According to GGA-PBEsol, low cristobalite (silicon(IV) oxide) has a conventional cell volume of 175.4 Å³ and a number of atoms in the cell of 12.
According to GGA-PBE, NbTiMo<sub>2</sub> (space group Fm-3m) has a conventional cell volume (16 atoms) of 261.2 Å³ and a volume per atom of 16.32 Å³.